1. AuScF4 [Cmmm]: PBE+D3(BJ) unit cell volume (Z = 2) 200.5 Å³